When CdFe2F6 [P42/mnm] is calculated with r2SCAN+U, the mean electron effective mass is 0.52 electron masses. We ran r2SCAN+rVV10 on W2MoSe4S2 [No. 156] and found that its mean electron effective mass is 0.43 electron masses. We ran MS2 on Cu2CdSiSe3Te [No. 8] and found that its mean electron effective mass is 0.10 electron masses. We ran r2SCAN+rVV10 on RaGa2Br8 [No. 12] and found that its mean electron effective mass is 0.39 electron masses. When C9H8ClNO3 [No. 2] (under 6 GPa) is calculated with r2SCAN+D3(BJ) (remark: doubtful: the cell isn't fully relaxed), the mean electron effective mass is 2.09 electron masses. When C10H6Tl2F4N4 [C2/m] (at 1 GPa) is calculated with r2SCAN+D3(BJ), the mean electron effective mass is 1.85 electron masses. When ordered In0.75Ga0.25P0.5Sb0.5 [No. 25] is calculated with HISS+SOC, the mean electron effective mass is 0.07 electron masses. When MgHg3Se4 [I-42m] is calculated with r2SCAN+rVV10, the mean electron effective mass is 0.05 electron masses. We ran r²SCAN on BaPd4O8 [R-3m] and found that its mean electron effective mass is 6.10 electron masses. We ran r2SCAN+rVV10 on K2OsCl4F2 [No. 139] and found that its mean electron effective mass is 31.00 electron masses. When Cs3AgMn2Br8 [No. 164] is calculated with r2SCAN+U+rVV10, the mean electron effective mass is 0.51 electron masses. We ran r²SCAN on La2HfZrO7 [No. 8] and found that its mean electron effective mass is 0.54 electron masses.